- orthorhombic La₃Ni₄Sb₄ (Immm): DFT-r2SCAN average interband ε₂ between 800 and 2500 nm 27
- Ga5N3As2 (R3m), at 5 GPa: MACE-MPA-0 (machine-learned potential) (remark: doubtful: it relaxed to a cell whose proportions differ from the given one's by over 8%) lowest optical phonon frequency at Γ (imaginary shown as negative) 25.96 cm⁻¹
- monoclinic Ag₅BiSe₅ (C2/m): DFT-r2SCAN Re(ε) at 633 nm 8.2, ε″(633 nm) 9.5
- orthorhombic ordered AlP₀.₆As₀.₄ (Imm2): MVS (remark: doubtful) electron effective mass 0.32 m₀
- trigonal niobium hemicarbide (P3̄m1): DFT-HSE06 density of states N(E) averaged over approximately EF ± 0.2 eV 0.217 states/eV per atom
- low-temperature lithium orthoarsenate: r²SCAN+rVV10 magnetization M 0.00 Bohr magnetons per atom
- hexagonal Ba₄Ta₂O₉ (P6₃/m), Ca_Ba (site 3 of 3), 1/8 substitution: DFT-HSE06 substitutional energy -0.17 eV
- hexagonal Hf₄SiC₂P (P6̄m2): DFT-r2SCAN density of states N(E) averaged over approximately EF ± 0.2 eV 0.296 states/eV per atom